InGaSe3 in R32 was studied in DFT (PBEsol), where its conventional cell volume (hexagonal axes, 30 atoms) equals 701.1 Å³.

Within r2SCAN meta-GGA, Ba5Si4 in C2/m is found to have a conventional cell volume of 604.8 Å³, a number of atoms in the cell of 18 and a volume per atom of 33.60 Å³.